First-principles data

HgCdO2 (#12), Hg-on-Cd antisite defect (Hg_Cd), μi fixed by the host's decomposition phases / r2SCAN with HSE06 band edges (remark: The perfect crystal gains by a distortion that a defect or a carrier set off in another calculation, so it is probably unstable at 0 K, and these numbers are for the undistorted form) / ΔEf(q = +1) with the Fermi energy at the VBM: 0.31 eV / ΔEf(q = 0) with the Fermi energy at the VBM: 0.63 eV
ZnGaCl4 (P-1) / r2SCAN+rVV10 / hull distance: 80 meV atom⁻¹ / cohesive energy per atom: 2.92 eV atom⁻¹ / volumetric mass density: 2.98 g cm⁻³